Sr-Pt-Sn compound Sr3PtSn3 (C2/m) / DFT (r2SCAN) / electrons per atom (filled shells, Pt 5d) 9.2 / band centre from the Fermi level (filled shells, Pt 5d) -3.03 eV / electrons per atom (filled shells, Sn 5s) 1.6 / band centre from the Fermi level (filled shells, Sn 5s) -7.25 eV / electrons per atom (filled shells, Sn 5p) 3.4 / band centre from the Fermi level (filled shells, Sn 5p) -2.00 eV
Pt-Ga-Sn compound Pt6GaSn (P4/mmm) / DFT (r2SCAN) / electrons per atom (filled shells, Pt 5d) 9.0 / band centre from the Fermi level (filled shells, Pt 5d) -3.42 eV / electrons per atom (filled shells, Ga 4s) 1.3 / band centre from the Fermi level (filled shells, Ga 4s) -6.83 eV / electrons per atom (filled shells, Ga 4p) 2.1 / band centre from the Fermi level (filled shells, Ga 4p) -5.01 eV
chromium tin telluride CrSnTe4 (Imma) / r²SCAN+rVV10 / electrons per atom (filled shells, Cr 3d) 4.9 / band centre from the Fermi level (filled shells, Cr 3d) -1.92 eV / electrons per atom (filled shells, Sn 5s) 1.5 / band centre from the Fermi level (filled shells, Sn 5s) -7.41 eV / electrons per atom (filled shells, Sn 5p) 2.3 / electrons per atom (filled shells, Te 5s) 1.8
RbAu(N3)4 (C2/c) / DFT (r2SCAN) / electrons per atom (filled shells, Rb 4p) 6.0 / band centre from the valence band top (filled shells, Rb 4p) -9.06 eV / electrons per atom (filled shells, Au 5d) 9.1 / band centre from the valence band top (filled shells, Au 5d) -4.00 eV / electrons per atom (filled shells, N 2p) 3.2 / band centre from the valence band top (filled shells, N 2p) -4.65 eV
Sr-Al compound Sr8Al3 (P-1) / DFT (r2SCAN) / electrons per atom (filled shells, Al 3p) 3.7 / band centre from the Fermi level (filled shells, Al 3p) -0.90 eV
Lu2Te4O11 (C2/c) / DFT (r2SCAN) / electrons per atom (filled shells, Lu 5d) 1.1 / band centre from the valence band top (filled shells, Lu 5d) -3.46 eV / electrons per atom (filled shells, Lu 4f) 14 / band centre from the valence band top (filled shells, Lu 4f) -2.19 eV / electrons per atom (filled shells, Te 5s) 1.3 / band centre from the valence band top (filled shells, Te 5s) -8.17 eV
CaAg2SbS4 (I-4m2) / DFT (r2SCAN) / electrons per atom (filled shells, Ag 4d) 9.8 / band centre from the Fermi level (filled shells, Ag 4d) -3.45 eV / electrons per atom (filled shells, Sb 5s) 1.8 / band centre from the Fermi level (filled shells, Sb 5s) -8.80 eV / electrons per atom (filled shells, Sb 5p) 2.3 / electrons per atom (filled shells, S 3p) 4.9
Pu-Ir-Sn compound PuIrSn (P-62m) / DFT (r2SCAN) / electrons per atom (filled shells, Pu 6d) 2.5 / band centre from the Fermi level (filled shells, Pu 6d) -3.08 eV / electrons per atom (filled shells, Pu 5f) 5.3 / band centre from the Fermi level (filled shells, Pu 5f) -1.19 eV / electrons per atom (filled shells, Ir 5d) 8.0 / band centre from the Fermi level (filled shells, Ir 5d) -2.66 eV